Simulation summary

Ti₆Ga₂O (Fm3̄m, cubic) by r2SCAN -> net magnetization 0.00 μB/atom
Ti₈Ga₄N (P6₃/mmc, hexagonal) by r2SCAN -> net magnetization 0.00 μB/atom
V₂Mn₄GeSi (P4/mmm, tetragonal), P4/mmm ordered phase, 67% dissimilar pairs by r2SCAN (remark: doubtful) -> net magnetization 0.25 μB/atom
Mn3PdPt2Ni6 (C2/m) by r2SCAN+rVV10 -> net magnetization 1.36 μB/atom
RuCoPbO6 (P312), at 8 GPa by PBEsol -> net magnetization 0.11 μB/atom
Cr3SiTe4 (Cmmm) by r2SCAN -> net magnetization 0.38 μB/atom
Fe4Co4PtNi (Amm2), -3% uniaxial strain along [001] by r2SCAN -> net magnetization 1.93 μB/atom
Sc₈IrAl₂ (Immm, orthorhombic) by r2SCAN -> net magnetization 0.31 μB/atom
VCoAs (Pnma) by MS0 -> net magnetization 0.33 μB/atom
AuCrTe₄ (P2/m, monoclinic) by r2SCAN+rVV10 -> net magnetization 0.00 μB/atom
LaLuTe₃ (P2₁/m, monoclinic) by r2SCAN+rVV10 -> net magnetization 0.00 μB/atom
ZrNi₄Ir (F4̄3m, cubic) by r2SCAN -> net magnetization 0.28 μB/atom
Co₆SnO₈ (I4/mmm, tetragonal) by r2SCAN -> net magnetization 0.00 μB/atom
Y₁₉Hf₂N₂₃ (P4/mmm, tetragonal) by r2SCAN (remark: the magnetic order is undecided) -> net magnetization 0.02 μB/atom
Cd₃Zn₂TeSe₄ (C2, monoclinic) by r2SCAN+rVV10 -> net magnetization 0.00 μB/atom
K₂Ce₂US₆ (C2/m, monoclinic) by r2SCAN+rVV10 -> net magnetization 0.00 μB/atom
CrSe2 (P-3m1) by r2SCAN+rVV10 -> net magnetization 0.77 μB/atom
Ba6PSe4 (Cmcm) by r2SCAN+rVV10 -> net magnetization 0.09 μB/atom
cubic CrN by r2SCAN -> net magnetization 0.00 μB/atom
Co₃AgCu₄ (Pmm2, orthorhombic) by LDA -> net magnetization 0.53 μB/atom
RbPd₂F₅ (Imma, orthorhombic) by r2SCAN -> net magnetization 0.00 μB/atom
EuFe₂Al₈ (Pbam, orthorhombic) by r2SCAN -> net magnetization 0.00 μB/atom
Tl2CuCl2F2 (Cmce) by r2SCAN+U+rVV10 -> net magnetization 0.00 μB/atom
Li₂US₃ (C2/m, monoclinic) by r2SCAN -> net magnetization 0.33 μB/atom